InGeS3 [#162], N_S center by r²SCAN+rVV10 with HSE06 band edges -> unpaired electrons (charge +1) 0.00, unpaired electrons (charge 0) 1, unpaired electrons (charge -1) 0.00
lanthanum copper hafnium nitride LaCuHf2N4 [#63], Mg_La center by r²SCAN with HSE06 band edges (remark: further charges may be stable) -> unpaired electrons (charge 0) 1, unpaired electrons (charge -1) 0.00
scandium niobium oxide Sc11Nb3O24 [#1], Ti_Nb center, 1a site at (0.1, 0.58, 0.29) by r²SCAN with HSE06 band edges (remark: further charges may be stable) -> unpaired electrons (charge +2) 1, unpaired electrons (charge +1) 0.00, unpaired electrons (charge -1) 0.00
rubidium silver niobium sulfide Rb2AgNbS4 [#70], Ag_Nb center by r²SCAN+rVV10 with HSE06 band edges -> unpaired electrons (charge +1) 1, unpaired electrons (charge 0) 0.00, unpaired electrons (charge -1) 1, unpaired electrons (charge -2) 0.00
MgHgSe2 [P-4m2], Se on Hg's site by r²SCAN+rVV10 with HSE06 band edges -> unpaired electrons (charge +2) 0.00, unpaired electrons (charge +1) 1, unpaired electrons (charge 0) 0.00, unpaired electrons (charge -2) 0.00
ScSbSe3 [P21/m], F on Se's site, site 2e at 0.09 0.25 0.83 by r²SCAN+rVV10 with HSE06 band edges -> unpaired electrons (charge +1) 0.00, unpaired electrons (charge 0) 1, unpaired electrons (charge -1) 0.00
cubic Lu2O3, Zr_Lu center, 8a site at (0, 0, 0) by r²SCAN with HSE06 band edges (remark: further charges may be stable) -> unpaired electrons (charge +1) 0.00, unpaired electrons (charge 0) 1
gallium aluminum oxide GaAl7O12 [#148], Mn_Ga center by r²SCAN with HSE06 band edges -> unpaired electrons (charge +1) 3, unpaired electrons (charge 0) 4, unpaired electrons (charge -1) 5, unpaired electrons (charge -3) 5
CaTe2O5 [#14], V_Te center, 4e site (0.26, 0.68, 0.22) by r²SCAN with HSE06 band edges -> unpaired electrons (charge -4) 0.00
Pb2ZrTiO6 [R3m], Ru on Ti's site by r²SCAN with HSE06 band edges -> unpaired electrons (charge +4) 0.00, unpaired electrons (charge +3) 1, unpaired electrons (charge +2) 2, unpaired electrons (charge +1) 3, unpaired electrons (charge 0) 2, unpaired electrons (charge -1) 1
defect chalcopyrite ZnGa2Se4 [I-4], Mn on Zn's site by r²SCAN with HSE06 band edges (remark: further charges may be stable) -> unpaired electrons (charge 0) 5
triclinic Mg2V2O7, Li_Mg center, Wyckoff position 2i (0.01, 0.29, 0.08) by r²SCAN with HSE06 band edges (remark: further charges may be stable) -> unpaired electrons (charge +3) 0.00, unpaired electrons (charge +2) 1, unpaired electrons (charge -1) 0.00